Simulation summary

Formula & Symmetry & System & Functional & Remark & Result & observed \\
\hline
MgO$_{8}$P$_{2}$Sn & No. 12 & -1.5% biaxial strain in the (100) plane, other dimensions held & HSE06+BSE & - & E$_{b}$^exc of the direct-exciton ground state 0.672 eV; refractive index at λ = 589 nm from the Bethe–Salpeter equation 1.769 & - \\
PtRuSn$_{2}$Ta$_{2}$ & No. 122 & In replacing Sn, in the growth that favours it most & r2SCAN with HSE06 band edges & - & defect formation energy ΔH$_{D}$,q (q = 0, E$_{F}$ = E$_{V}$) 1.37 eV; defect formation energy ΔH$_{D}$,q (q = -1, E$_{F}$ = E$_{V}$) 1.39 eV & - \\
B$_{6}$Hf$_{5}$ & No. 65 & - & DFT (r2SCAN) & - & ρ$_{calc}$ 11.97 g/cm^3; E$_{hull}$ (compound itself excluded from the hull) 17 meV per atom; energy of cohesion 7.13 eV atom⁻¹; N(E$_{F}$) 0.31 per eV per atom & - \\
IrOTi$_{3}$ & No. 140 & - & PBEsol+DMFT & - & maximum PM-phase persistent d-shell moment 0.199 Bohr magnetons; maximum short-time (τ = 0) d-shell moment 1.582 Bohr magnetons & - \\
MgSc$_{2}$Y$_{6}$ & No. 136 & - & DFT (r2SCAN) & - & mean net atomic charge of Y from Bader analysis 0.54 e; mean net atomic charge of Sc from Bader analysis -1.03 e; mean net atomic charge of Mg from Bader analysis -1.15 e & - \\
NaNi$_{3}$O$_{6}$ & No. 12 & - & r2SCAN+U & - & electron effective mass at 5° from the a axis 1.6 m_e; electron mass parallel to the b-axis 2.4 m_e; electron effective mass at 5° from c* 3.7 m_e & - \\
HgAl2Se2 & R-3m & - & vdW-DF3-opt2 & - & ρ$_{calc}$ 5.04 g/cm^3; E$_{hull}$ (compound itself excluded from the hull) 32 meV per atom & - \\
GeMnO & No. 31 & - & DFT (r2SCAN) & - & compression modulus 92 GPa & - \\
P$_{2}$ScTa & No. 160 & - & DFT (r2SCAN) & - & calculated band gap 0.00 eV & - \\
Ag$_{2}$CdGeSe$_{3}$Te & No. 8 & Se vacancy, site 4b at 0.36 0.27 0.25, in the growth that favours it most & r2SCAN+rVV10 with HSE06 band edges & - & defect formation energy ΔH$_{D}$,q (q = 0, E$_{F}$ = E$_{V}$) 1.55 eV & - \\
As$_{4}$GeZn$_{2}$ & No. 62 & - & DFT (r2SCAN) & - & F$_{vib}$ including zero-point energy at 50 K 30 meV per atom; F$_{vib}$ including zero-point energy at 100 K 25 meV per atom; F$_{vib}$ including zero-point energy at 200 K 5 meV per atom; F$_{vib}$ including zero-point energy at 298 K -26 meV per atom; F$_{vib}$ including zero-point energy at 600 K -164 meV per atom; F$_{vib}$ including zero-point energy at 1000 K -407 meV per atom & - \\
AlInMgTe$_{4}$ & No. 82 & Mg vacancy & DD-RSH-CAM & further charges may be stable & (−/0) CTL above the VBM 0.77 eV; (−/0) CTL below the CBM 1.74 eV; (2−/−) CTL above the VBM 1.15 eV; (2−/−) CTL below the CBM 1.37 eV & - \\
Cl$_{4}$NaRh & No. 15 & - & r2SCAN+rVV10 & - & electric field gradient (EFG) V$_{zz}$ at sodium nuclei 0.51 ×10²¹ V/m²; quadrupole asymmetry parameter for sodium 0.78; unsigned quadrupole coupling constant (QCC) of Na 1.28 MHz; highest zero-field quadrupole resonance frequency of the Na nuclei 0.704 MHz; electric field gradient (EFG) V$_{zz}$ at rhodium nuclei 1.92 ×10²¹ V/m²; quadrupole asymmetry parameter for rhodium 0.00 & - \\
monolayer MoTe2 on TiS2 & - & - & r2SCAN+rVV10 & - & work of separation without relaxation 0.315 J m-2; interlayer distance 3.49 Å; WF of the contact 5.94 eV; vacuum level shift on adding the 2D layer -0.857 eV & - \\
In substituting for Al or Ga at the Al$_{0.25}$Ga$_{0.75}$As/GaAs(001) interface & - & 0.78×10¹⁴ per cm² & DFT (r2SCAN) & - & E(solute at interface) − E(solute in bulk GaAs) -0.03 eV; E(solute at interface) − E(solute in bulk Al$_{0.25}$Ga$_{0.75}$As) 0.00 eV; band offset shift (Al$_{0.25}$Ga$_{0.75}$As − GaAs) 0.00 eV & - \\
NaGaCl2F2 & Cmcm & - & r2SCAN shifted to the HSE06 gap & - & real part of the refractive index for E ∥ a at 589 nm 1.64; refractive index at 589 nm for light polarized along b 1.58; real part of the refractive index for E ∥ c at 589 nm 1.51 & - \\
RaGdAgS3 & C2/m & - & r2SCAN+rVV10 & - & atomic volume 25.6 A^3/atom & - \\
copper gallium telluride (CuGaTe$_{2}$) & No. 6 & -1.6% biaxial strain in the (001) plane & DFT (LDA) & - & density of electronic states g(E) within roughly 0.2 eV on either side of the Fermi level 0.065 states/eV per atom & - \\
germanium dioxide (GeO$_{2}$) & No. 141 & - & DFT (r2SCAN) & - & ρ$_{calc}$ 5.60 g/cm^3; E$_{hull}$ (compound itself excluded from the hull) 83 meV per atom; energy of cohesion 4.92 eV atom⁻¹ & GeO2 (phase not stated): cohesive energy 5.01 eV per atom (heats of formation); GeO2 (α, tetragonal, P42/mnm): density 6.239 g/cm³ (293 K) \\
Hf$_{6}$PdSb$_{2}$ & No. 189 & - & DFT (r2SCAN) & - & d$_{NN}$(Hf–Pd) 2.67 Å; d$_{NN}$(Hf–Sb) 2.96 Å & - \\
Ag$_{6}$Sn$_{5}$ & No. 15 & - & DFT (r2SCAN) & - & formation energy from the elements 0.09 eV atom⁻¹ & - \\
Rb$_{2}$Fe(SO$_{4}$)$_{2}$·6H$_{2}$O Tutton salt & - & - & r2SCAN+U & - & Curie–Weiss temperature 0.046 K & - \\
ScSiTe$_{3}$ & No. 162 & at 600 K & r2SCAN+rVV10 & - & lattice thermal conductivity along the a axis 3.2 W/mK; κ$_{lat}$ (b axis) 3.2 W/mK; κ$_{L}$ along c 0.66 W/mK & - \\
Al$_{2}$Ga$_{2}$N$_{3}$P & No. 156 & - & DFT-PBEsol & - & θ$_{D}$ from elastic constants 570.7 K & - \\
AgCuCdSiSe4 & I-4 & Cd on Ag's site, in the growth that favours it most & r2SCAN with HSE06 band edges & - & formation energy ΔE$_{f}$ with the Fermi level at the center of the bandgap 0.29 eV & - \\
ClNaO$_{2}$Te & No. 11 & - & r2SCAN shifted to the HSE06 gap & - & refractive index at 589 nm in a direction 33° from the a axis 1.85; n at 589 nm along the indicatrix axis 21° from the crystallographic c axis 2.04; refractive index at 589 nm for light polarized along b 2.07 & - \\
MoTa$_{2}$W$_{4}$ & No. 166 & - & hybrid DFT (HSE06) & - & density of electronic states g(E) within roughly 0.2 eV on either side of the Fermi level 0.295 states/eV per atom & - \\
O$_{4}$WY (131) surface & No. 65 & top layer O, then YWO$_{2}$, from the bulk band edges & r2SCAN+U & - & surface EA 3.17 eV & - \\
InS$_{3}$Y & No. 40 & - & r2SCAN+rVV10 shifted to the HSE06 gap & - & real part of the refractive index for E ∥ a at 589 nm 2.42; refractive index at 589 nm for light polarized along b 2.32; real part of the refractive index for E ∥ c at 589 nm 2.47 & - \\
delta-ZrH2 & Fm-3m & - & DFT (r2SCAN) & - & absorption cross section per unit volume of a small sphere in water from 400 to 700 nm 20 μm²/μm³; absorption cross section per unit volume of a small sphere in water from 700 to 1350 nm 5.4 μm²/μm³ & - \\
YI4 & C2/m & - & r2SCAN+rVV10 & - & electric field gradient (EFG) V$_{zz}$ at yttrium nuclei 0.36 ×10²¹ V/m²; quadrupole asymmetry parameter for yttrium 0.91 & - \\
ordered W$_{0.25}$Mo$_{0.75}$Te$_{2}$ & No. 44 & +3% biaxial strain in the (010) plane & r2SCAN+rVV10 & - & lowest optical phonon frequency at Γ (imaginary shown as negative) 22.51 cm-1 & - \\